First-principles data

## WSeBr4 in Cm
r2SCAN+rVV10 results
magnetic moment per formula unit: 0.00 μB

## Co1 Ni2 Pd2 in R3m
r²SCAN results
remark: another spin order may be lower
magnetic moment per formula unit: 4.05 μB

## CuInTeS in Cc
r2SCANh results
magnetic moment per formula unit: 0.00 μB

## Fe1 In1 Se1 Te1 in P3m1
DFT-LDA results
remark: another spin order may be lower
magnetic moment per formula unit: 2.03 μB

## Ba3GaN3HF in Pnma
r²SCAN results
magnetic moment per formula unit: 0.00 μB

## CuZnScTe3 in C2/m
r²SCAN results
magnetic moment per formula unit: 0.00 μB

## Mo1 Ni1 O3 in R-3
r²SCAN results
remark: another spin order may be lower
magnetic moment per formula unit: 1.02 μB

## rutile ZnF2
r²SCAN results
magnetic moment per formula unit: 0.00 μB

## VWN3 in Pmc21
r2SCAN+rVV10 results
magnetic moment per formula unit: 0.00 μB

## Chevrel-phase BaMo6S8
GGA-PBEsol results
magnetic moment per formula unit: 0.00 μB

## Ag2MgSiS4 in I-42m
r2SCAN+rVV10 results
magnetic moment per formula unit: 0.00 μB

## Fe1 La2 S6 V1 in Fm-3m
PW91 results
remark: another spin order may be lower
magnetic moment per formula unit: 4.16 μB

## half-Heusler ErNiBi
r²SCAN results
remark: other calculations of this phase find no net moment
magnetic moment per formula unit: 2.96 μB

## Ag1 Co2 Cu2 In1 in P3m1
r²SCAN results
remark: another spin order may be lower
magnetic moment per formula unit: 2.93 μB

## C3 Ni1 V3 in Cmcm
GGA-PBE results
magnetic moment per formula unit: 0.00 μB

## Fe3O2F4 in C2/m
r2SCAN+U results
magnetic moment per formula unit: 1.00 μB

## Fe3 In1 O6 in Cm
r2SCAN+U results
magnetic moment per formula unit: 0.00 μB

## CsCo2S2 in I4/mmm
vdW-DF-cx+SOC results
remark: other calculations of this phase find no net moment
magnetic moment per formula unit: 1.57 μB

## Ca2FeIr5B2 in P4/mbm
r²SCAN results
magnetic moment per formula unit: 3.78 μB

## Ge1 Ru2 in Pnma
r2SCAN+rVV10 results
magnetic moment per formula unit: 0.00 μB

## Au5 Ba1 in P6/mmm
r2SCAN+rVV10 results
magnetic moment per formula unit: 0.00 μB

## Tl2Ba2GeSe5 in Immm
r²SCAN results
magnetic moment per formula unit: 0.00 μB

## Al2 Fe1 Ir2 Mn1 Nb2 in P-4m2
r²SCAN results
remark: another spin order may be lower
magnetic moment per formula unit: 0.98 μB

## Hf1 Sb1 Se6 Si1 in P-31m
r2SCAN+rVV10 results
magnetic moment per formula unit: 0.00 μB

## Mo1 S2 Se4 Sn2 in C2/m
r2SCAN+rVV10 results
remark: another spin order may be lower
magnetic moment per formula unit: 1.99 μB

## C2 Fe1 Y2 in C2/m
HSE results
remark: other calculations of this phase find no net moment
magnetic moment per formula unit: 1.83 μB

## Fe2 Ga1 Mn1 in Fm-3m
optB88-vdW results
remark: in its own antiferromagnetic order
magnetic moment per formula unit: 0.00 μB

## Ca3YO4 in P4/mmm
r²SCAN results
magnetic moment per formula unit: 0.00 μB

## Ba2 Nd1 O6 Sb1 in R-3
r²SCAN results
remark: 4f moments left out
magnetic moment per formula unit: 0.00 μB

## Ge2 Mn2 Y1 in I4/mmm
GGA-PBEsol results
remark: other calculations of this phase find no net moment
magnetic moment per formula unit: 3.81 μB

## O48 Sb16 Te1 W7 in P1
r2SCANh results
magnetic moment per formula unit: 0.00 μB

## Co1 Fe1 Ir2 in I4/mmm
r²SCAN results
magnetic moment per formula unit: 0.00 μB